Within r²SCAN with HSE06 band edges, a vacant Y site (Va_{Y}) in orthorhombic Y2TiO5 [No. 62] (site 4c at 0.14 0.25 0.56, in the growth that favours it most) is found to have an E_form at the VBM (q = +3) of 3.18 eV, an E_form at the VBM (q = +2) of 3.78 eV, an E_form at the VBM (q = +1) of 4.67 eV, an E_form at the VBM (q = -2) of 8.64 eV and an E_form at the VBM (q = -3) of 10.62 eV. trigonal AgZr [No. 164] was studied in r²SCAN, where its electronic DOS in a window of about ±0.2 eV centered on the Fermi energy equals 0.770 states/eV per atom, its ħω_p (directional average) equals 4.003 eV, its ab-plane unscreened plasma frequency equals 4.288 eV, its c-axis Drude plasma frequency equals 3.361 eV, its directionally averaged resistivity–mean free path product equals 15.40 10⁻¹⁶ Ω m² and its in-plane ρλ product equals 12.86 10⁻¹⁶ Ω m². Within MACE-MPA-0 (machine-learned potential), hexagonal CrNi5 [No. 189] is found to have an E_f of 0.0 eV atom⁻¹. The (100) surface plane of tetragonal MgPt2Al [No. 139] (4.1 Å film) was studied in r²SCAN+rVV10 (remark: doubtful: it includes the strain energy of another functional's geometry), where its surface energy equals 1.7 J/m2.